Calculated properties

| compound | space group | case | experimental value | method | result |
|---|---|---|---|---|---|
| Au3CoIn2 | P3m1 | - | - | PBEsol+DMFT | largest screened d-shell local moment in the paramagnetic phase 1.171 μB; maximum instantaneous local moment of a d shell 1.699 μB; quasiparticle mass renormalization 2.995 |
| Ga2Te3 | Cc | Sm on Ga's site, site 4a at 0 0.09 0 | - | r2SCAN+rVV10 with HSE06 band edges | emission FWHM at room temperature for hole capture in charge state -2 0.33 eV |
| orthorhombic CoSe2 | Pnnm | (110) surface, ending in half a plane of Se over Se and, on the other side, ending in half a plane of Se over Se and 2 Co | - | DFT (r2SCAN) | surface energy γ̄ (mean of top and bottom surfaces) 0.64 J/m²; mean tensile surface stress τ (in-plane average) 2.9 N/m |
| ordered Cs0.5Rb0.5GdTe2 | P-6m2 | - | - | hybrid DFT (HSE06) | calculated energy gap 2.0 eV |
| VCoRuSn | F-43m | - | - | DFT (r2SCAN) | Co–Sn nearest-neighbor distance 2.65 Å; V–Co nearest-neighbor distance 2.65 Å; V–Ru nearest-neighbor distance 2.65 Å |
| FeAlGe | P4_2/mmc | - | - | vdW-DF3-opt1 | B_0 144 GPa |
| Cs2RbAsF6 | Fm-3m | - | - | DFT-PBEsol | lowest q = 0 optical phonon frequency ν_opt (minus sign if imaginary) -50.85 1/cm |
| V4Fe | C2/m | - | - | DFT (r2SCAN) | number of electrons in occupied 3d states per V atom 4.0; DOS-weighted average of E − E_F over occupied V 3d states -1.64 eV; number of electrons in occupied 3d states per Fe atom 6.8; DOS-weighted average of E − E_F over occupied Fe 3d states -2.36 eV |
| Nb6C3N | R3 | - | - | DFT (r2SCAN) | DOS within ~0.2 eV of E_F 0.509 states/eV per atom |
| R-Nb2O5 | C2/m | - | Nb2O5 (phase not stated): band gap 3.4 eV (n-type) | hybrid DFT (HSE06) | calculated energy gap 3.7 eV |
| RhPdPtCu | P4mm | - | - | DFT (r2SCAN) | ε′(633 nm) -18; ε″(633 nm) 24 |
| Bi3SBr7 | P3m1 | - | - | hybrid DFT (HSE06) | calculated energy gap 3.0 eV |
| Ta3Se8Br6 | P-1 | - | - | r2SCAN+rVV10 | shortest Se–Se bond length 2.35 Å; Ta–Br nearest-neighbor distance 2.49 Å; Ta–Se nearest-neighbor distance 2.59 Å |
| NbON | Pca2_1 | - | - | r2SCAN+rVV10 | E_form -2.0 eV per atom |
| CaLaZnSi3 | Fmmm | - | - | DFT (r2SCAN) | number of electrons in occupied 3p states per Si atom 3.2; DOS-weighted average of E − E_F over occupied Si 3p states -3.54 eV |
| Ho2NiSn6 | Cmmm | - | - | DFT (r2SCAN) | g(E_F) 0.31 per eV per atom |